We ran r2SCAN+rVV10 shifted to the HSE06 gap on KYCdSe3 (Cmcm) and found that its threshold energy for direct absorption of 1 per micrometer is 3.07 eV, its calculated energy difference ΔE (absorption onset minus band gap) is 0.07 eV, its threshold energy for direct absorption of 10 per micrometer is 3.49 eV, its α$_{direct}$ at λ = 589 nm is 0.00 per μm and its ideal PCE at 0.5 μm absorber thickness (direct transitions only) is 3.8 %. When FRbSTl$_2$ (P2$_1$/m) is calculated with DFT-HSE06, the calculated direct band gap is 2.47 eV, the calculated fundamental gap including spin–orbit effects is 1.81 eV and the calculated E$_g$^dir (with SOC) is 2.36 eV.